Simulation summary

Calculations on Bi$_{3}$SbZr$_{5}$ (P6$_{3}$/mcm) with r²SCAN yield a magnetic moment of 0.00 μB/atom.
Calculations on GaMg$_{3}$ (Pm$\bar{3}$m) with r²SCAN yield a density of 2.95 g/cm³, an energy above competing phases of 31 meV/atom and a states at Fermi level of 0.36 per eV per atom.
Calculations on NiO$_{2}$Rb (Cmcm) with r2SCAN+rVV10 yield a density of 3.89 g/cm³ and a cohesive energy of 4.19 eV/atom.
Calculations on Heusler AlPd$_{2}$Ti (Fm$\bar{3}$m) with r²SCAN yield a magnetic moment of 0.00 μB/atom.
Calculations on CRuTiW (P6$_{3}$mc) with LDA yield a volume of 12.2 Å³/atom.
With r²SCAN, we obtain for CdMgTe$_{4}$Zn$_{2}$ (P$\bar{4}$m2) a hole mass (harmonic mean over directions) of 0.281 m_e.
Calculations on AsBaCo$_{2}$Ge (I4mm) with r²SCAN yield a largest atomic moment of 1.02 μB, a magnetisation of 0.00 T, a size of the spin polarisation at Fermi level of 0.0 % and a lead of parallel spins over the best other order of -29.8 meV per magnetic atom.
Calculations on InCl (indium(I) chloride) (Pnma) with HSE yield a theoretical least direct gap of 2.31 eV.
With r2SCAN+rVV10, we obtain for BrHOZn (P2$_{1}$2$_{1}$2$_{1}$) a density of 3.77 g/cm³ and a cohesive energy of 3.27 eV/atom.
With r²SCAN, we obtain for H$_{2}$SnTa$_{3}$ (R32) a density of 13.95 g/cm³, an energy above competing phases of 86 meV/atom, a cohesive energy of 5.39 eV/atom and a states at Fermi level of 0.30 per eV per atom.
With r²SCAN, we obtain for Sc2Os3Al (P63/mmc) a magnetic moment of 0.00 μB/atom.
With r²SCAN, we obtain for As$_{2}$Ca$_{2}$Y (R$\bar{3}$m) a resistivity at 300 K of a square wire 8 nm wide in r2SCAN of 77.8 μΩ cm and a product of density and phonon-limited resistivity at 300 K of 172.8 μΩ cm g/cm³.